cubic CuZr in Pm-3m / LAK / unit cell volume 36.39 Å³ / number of formula units Z 1
monoclinic TlAgAsTe2 in P21/c / r²SCAN+rVV10 / unit cell volume (20 atoms) 592.2 Å³
monoclinic Rb2TlI3 in C2/m / r²SCAN+rVV10 / unit-cell volume 1114 Å³ / number of formula units Z 4 / volume per atom 46.41 Å³
LiTi2Ru3 in P-3m1 / r²SCAN / volume of the unit cell (6 atoms) 82.14 Å³
Na3SH in Pm-3m / GGA-PBEsol / conventional cell volume (Z = 1) 83.89 Å³ / volume per atom 16.78 Å³
monoclinic BaIn2O4 in P21/c / vdW-DF2 / cell volume V (56 atoms) 907.2 Å³
AlGaS2Se in Cm / vdW-DF2 / unit-cell volume 247.2 Å³ / number of atoms in the cell 10 / volume per atom 24.72 Å³
trigonal Al3P2Sb in P3m1 / LDA / unit cell volume (Z = 1) 135.7 Å³
tetragonal RhAl8 in I4/mmm / MACE-MPA-0 (machine-learned potential) / unit cell volume (Z = 2) 279.2 Å³
hexagonal tantalum carbide (TaC) in P63/mmc / r²SCAN+rVV10 / unit-cell volume 267.1 Å³ / number of atoms in the cell 24
hexagonal TiMo2TaSe8 in P-6m2 / rev-vdW-DF2 / unit cell volume (Z = 1) 255.0 Å³ / volume per atom 21.25 Å³
InGa3P3As in Amm2 / GGA-PBEsol / volume of the conventional unit cell (16 atoms) 352.1 Å³ / volume per atom 22.01 Å³
tetragonal BaPb3Sb2O in I4mm / HSE / unit-cell volume (Z = 2) 421.5 Å³ / volume per atom 30.11 Å³
monoclinic aluminum monotelluride (AlTe) in C2/m / r²SCAN+D3(BJ) / unit cell volume (24 atoms) 755.2 Å³ / volume per atom 31.47 Å³
Co3PtSi4 in R3 / GGA-PBE / unit cell volume (hexagonal axes, 24 atoms) 283.5 Å³ / volume per atom 11.81 Å³
monoclinic Pd3O2(P2O7) in C2/m / r²SCAN / unit cell volume (28 atoms) 439.6 Å³ / volume per atom 15.70 Å³
rhombohedral KTlO2 in R-3m / B3LYP / cell volume (hexagonal axes, Z = 3) 194.5 Å³ / volume per atom 16.21 Å³
orthorhombic Hf2ZrFe6Al3 in Immm / MACE-MPA-0 (machine-learned potential) / volume of the conventional unit cell (24 atoms) 331.6 Å³
Ti2Rh2In in P4/mbm / MACE-MPA-0 (machine-learned potential) / unit cell volume (Z = 2) 164.5 Å³
tetragonal Ti4NiCd4 in I4/mmm / r²SCAN / volume of the unit cell (Z = 2) 322.0 Å³
Zn2HfSiO6 in R3 / GGA-PBEsol / unit cell volume (hexagonal axes) 297.6 Å³ / number of atoms in the cell 30 / volume per atom 9.919 Å³
tetragonal TiRu2Ni in P4/mmm / r²SCAN / volume of the unit cell (Z = 1) 52.65 Å³
MgInSnBi in P4mm / r²SCAN / cell volume 107.7 Å³ / number of atoms in the cell 4
rhombohedral Bi10Te3 in R-3m / r²SCAN+rVV10 / volume of the unit cell (hexagonal axes, 39 atoms) 1376 Å³ / volume per atom 35.29 Å³
tetragonal ZrTiCu4In2 in P4/mmm / r²SCAN / conventional cell volume 124.8 Å³ / number of atoms in the cell 8
rhombohedral ordered Ge0.25Si0.75 in R-3m / r²SCAN / unit cell volume (hexagonal axes) 497.4 Å³ / number of atoms in the cell 24 / volume per atom 20.73 Å³
hexagonal V4ZnC2S in P-6m2 / r²SCAN+D3(BJ)-ATM / unit cell volume 91.25 Å³ / number of formula units Z 1
orthorhombic calcium carbonate (CaCO3) in Imm2 / SevenNet-0 (machine-learned potential) / cell volume 124.1 Å³ / number of formula units Z 2
Ti4CoCu3 in P4mm / r²SCAN / cell volume V 110.7 Å³ / number of atoms in the cell 8
tetragonal Pt5Cu in P4/mmm / OFR2 / unit cell volume 87.07 Å³ / number of formula units Z 1 / volume per atom 14.51 Å³
body-centered cubic tin / r²SCAN / cell volume 54.12 Å³ / number of atoms in the cell 2
rhombohedral Mg2HgZnSe4 in R3m / PET-MAD-S 1.6 (machine-learned potential) / unit cell volume (hexagonal axes) 630.4 Å³ / number of atoms in the cell 24